DFT results

columbium carbide (NbC) [#187] by DFT (LDA) → unit-cell volume 22.46 Å³, number of atoms in the cell 2
RbCdInBr6 [#149] by r²SCAN+D3(BJ)-ATM → unit-cell volume (Z = 1) 323.0 Å³
Sr5CaNi3Si9 [#38] by DFT (PBEsol) → unit-cell volume 750.2 Å³, number of formula units Z 2
BaAuO2 [#12] by r²SCANh → unit-cell volume (Z = 4) 286.9 Å³